First-principles data

formula, symmetry, system, functional, remark, result
Ce3S6Sr, P21/m, -, HSE06, -, calculated E_g (direct) 0.12 eV
tetragonal CuGaS2(101)/tetragonal InGaP2(100) [zincblende (110)] interface, -, -, r2SCAN+rVV10, -, work of separation 0.955 J/m^2; shortest film–substrate distance 2.17 angstrom; dipole-induced potential shift at the interface 0.189 eV
AgLa6Ni, I4/mmm, -, r²SCAN, -, worst-axis ρ_0λ 51.2 ×10⁻¹⁶ Ω m²
BaIn2, Imma, -, r2SCAN + SOC, "The undoped crystal's own electrons and holes change the coefficient by 10 μV/K or more up to 10²¹ per cm³ at 300 K, up to 10²¹ at 600 K and up to 10²¹ at 900 K, and the second set's often at heavier doping and lower temperature too. Those values hang on the overlap, and on giving electrons and holes the same relaxation time. r2SCAN can close a real gap. HSE06 gives these bands no gap", relaxation-time-normalized electrical conductivity of the undoped crystal parallel to the c axis at 300 K 79 ×10¹⁸ per Ω m s; relaxation-time-normalized electrical conductivity of the undoped crystal parallel to the c axis at 600 K 78 ×10¹⁸ per Ω m s; relaxation-time-normalized electrical conductivity of the undoped crystal parallel to the c axis at 900 K 79 ×10¹⁸ per Ω m s
S6TbY3, P21/m, -, r²SCAN, -, nearest-neighbour Y–S distance 2.66 angstrom; nearest-neighbour Tb–S distance 2.81 angstrom
HfIn5Ru, P4/mmm, -, r²SCAN, -, "optical dielectric constant (real part, 633 nm) 2.8; imaginary permittivity ε″ at 633 nm 16"
Ir5RuV6, Cmmm, -, r²SCAN, -, shear elastic modulus 115 GPa; elastic modulus 301 GPa; Poisson ratio (ν) 0.31; mass per unit volume 13.8 g/cm^3; bulk modulus under hydrostatic loading 269 GPa; universal anisotropic index 0.66
a-Zr33.33O66.67, -, "Se substitutional on O (Se_O), ⟨…⟩ over sites", HSE06, this method failed its lab check; a learned potential made the glass, effective correlation energy U for charge state +1 -0.85 eV
CoGaLa3S7, P63, -, r²SCAN, -, conduction-band effective mass 8.70 m_e
CsH4I2N, I41/amd, -, r2SCAN+rVV10, -, average volume of cesium atoms by Bader partitioning 41.4 Å³; average volume of nitrogen atoms by Bader partitioning 16.5 Å³; average volume of hydrogen atoms by Bader partitioning 3.8 Å³; average volume of iodine atoms by Bader partitioning 63.2 Å³
PdAuF5, C2/c, -, r²SCAN, -, separation of the two highest valence bands in the VBM spin channel 0.08 eV
La2ScSe6Y, P21/c, -, r2SCAN+rVV10, -, phonon cutoff frequency 277 cm^-1; highest longitudinal-optic mode frequency at the Brillouin zone centre 277 cm^-1; average phonon wavenumber 134 cm^-1; Debye temperature θ_D from the average phonon frequency 258 K; max. phononic bandgap width 0 cm^-1; zero-point energy (ZPE) 25.0 meV atom⁻¹